DFT results

When KGdBeF₆ in P2₁/m is calculated with r²SCAN shifted to the HSE06 gap, the refractive index extrapolated to infinite wavelength is 1.43, the high-frequency dielectric constant is 2.06, the refractive index at 589 nm is 1.44, the static electronic birefringence is 0.012, the birefringence (λ = 589 nm) is 0.013 and the Abbe number is 130.
When BaPdAl in P4/nmm is calculated with r²SCAN+rVV10, the B0 is 19 GPa.
We ran r²SCAN+rVV10 on BiMoSbSe₅ in P1̄ and found that its total magnetic moment per atom is 0.00 μ_B/atom.
When As₂Te₂Se in R3̄m is calculated with r²SCAN+SOC (remark: The undoped crystal's own electrons and holes change the coefficient by 10 μV/K or more up to 10¹⁸ per cm³ at 600 K and up to 10¹⁹ at 900 K, and the second set's often at heavier doping and lower temperature too. Those values, of which some even have their sign reversed, hang on the gap, and on giving electrons and holes the same relaxation time. r2SCAN usually makes a gap too narrow. HSE06 gives these bands a gap of 0.61 eV), the Seebeck coefficient at zero doping and T = 300 K is -238 μV/K and the Seebeck coefficient at zero doping and T = 600 K is -91 μV/K.